Computed values

When Ag2MnInS4 in I-4, no. 82 (absolute temperature 300 K) is calculated with r²SCAN, the cubic forces at classical thermal displacements percent of harmonic is 26, the four phonon percent of heat carrying phonons scattering is 34 and the tunnelling percent of conductivity is 5.

We ran r²SCAN on Ba9Ge4O in I4/m, no. 87 (absolute temperature 300 K) and found that its cubic forces at classical thermal displacements percent of harmonic is 20, its four phonon percent of heat carrying phonons scattering is 15 and its tunnelling percent of conductivity is 31.

We ran r2SCAN+rVV10 on ordered Rb1.5Na0.5ThS3 in C2/m, no. 12 (absolute temperature 600 K) and found that its cubic forces at classical thermal displacements percent of harmonic is 29, its four phonon percent of heat carrying phonons scattering is 15 and its tunnelling percent of conductivity is 19.

We ran r²SCAN on Ge(SeO3)2 in P21/c, no. 14 (absolute temperature 600 K) and found that its cubic forces at classical thermal displacements percent of harmonic is 19, its four phonon percent of heat carrying phonons scattering is 12 and its tunnelling percent of conductivity is 9.

We ran r²SCAN on Ag2CdSiSe2S2 in C2, no. 5 (absolute temperature 300 K) and found that its cubic forces at classical thermal displacements percent of harmonic is 22, its four phonon percent of heat carrying phonons scattering is 32 and its tunnelling percent of conductivity is 28.

When Pt2Al3 in P-3m1, no. 164 (absolute temperature 300 K) is calculated with r²SCAN, the cubic forces at classical thermal displacements percent of harmonic is 18, the four phonon percent of heat carrying phonons scattering is 5 and the tunnelling percent of conductivity is 1.

When Ta2S in Pbcm (at 300 K) is calculated with r²SCAN, the cubic forces at classical thermal displacements percent of harmonic is 13, the four phonon percent of heat carrying phonons scattering is 3 and the tunnelling percent of conductivity is 2.

We ran r2SCAN+rVV10 on Ca3EuBr8 in R-3m, no. 166 (absolute temperature 300 K) and found that its cubic forces at classical thermal displacements percent of harmonic is 25, its four phonon percent of heat carrying phonons scattering is 19 and its tunnelling percent of conductivity is 8.